Calculated properties

With DFT-r2SCAN, we obtain for YIrP (I41md) a states at the Fermi level of 0.46 per eV per atom.